When WMoS4 (Pnma) is calculated with r2SCAN+rVV10, the net moment per formula unit is 0.00 μB.
We ran r2SCAN+D3(BJ) on ZrTiI5Br (Cm) (remark: doubtful: the k-mesh, or the interpolation on it, may be too coarse; another spin order may be lower) and found that its net moment per formula unit is 0.80 μB.
We ran DFT (r2SCAN) on orthorhombic CaB₅O₇F₃ (Cmc2₁) and found that its net moment per formula unit is 0.00 μB.
We ran vdW-DF-cx on monoclinic MnNiP₂S₆ (C2) (remark: another spin order may be lower) and found that its net moment per formula unit is 3.00 μB.
When hexagonal Mn₂PI (P6̄m2) is calculated with vdW-DF-cx (remark: not the ground state), the net moment per formula unit is 6.10 μB.
We ran DFT (r2SCAN) on SrCoInF7 (C2/c) and found that its net moment per formula unit is 0.00 μB.
We ran MS2 on CsCl-type ruthenium aluminide and found that its net moment per formula unit is 0.00 μB.
When tetragonal Mn₂IrPd₂Be (P4/mmm) is calculated with DFT (r2SCAN), the net moment per formula unit is 0.2 μB.
We ran MS-PBEl on orthorhombic Fe₃Ir (Pmmn) (remark: doubtful; other calculations of this phase find no net moment) and found that its net moment per formula unit is 1.52 μB.
We ran r2SCAN+rVV10 on monoclinic Ag₂HgSiTe₃Se (Cm) and found that its net moment per formula unit is 0.00 μB.
When tetragonal Mg₃BeSe₄ (I4̄2m) is calculated with r2SCAN+rVV10, the net moment per formula unit is 0.00 μB.
When orthorhombic Ta₂NbO₇F (Cmmm) is calculated with DFT (r2SCAN), the net moment per formula unit is 0.00 μB.
When tetragonal Ag₂GaFeTe₄ (I4̄) is calculated with BLYP (remark: another spin order may be lower), the net moment per formula unit is 3.52 μB.
We ran DFT (r2SCAN) on HfTaC (F-43m) and found that its net moment per formula unit is 0.00 μB.
We ran TPSS on cubic Co₄Hf₃V (Im3̄m) (remark: another spin order may be lower) and found that its net moment per formula unit is 5.20 μB.
When tetragonal magnesium cobalt hydride is calculated with r2SCAN+rVV10, the net moment per formula unit is 0.00 μB.